InBSb2 in P3m1 was studied in PBEsol, where its unit cell volume (Z = 1) equals 101.1 Å³ and its volume per atom equals 25.29 Å³. P-AuBr was studied in r2SCAN, where its conventional cell volume (Z = 4) equals 234.4 Å³. AgAu4Zn4 in I4/m, No. 87 was studied in r2SCAN, where its unit cell volume (Z = 2) equals 290.7 Å³. Zr6Bi2Te in Amm2, No. 38 was studied in r2SCAN, where its unit cell volume (18 atoms) equals 423.4 Å³.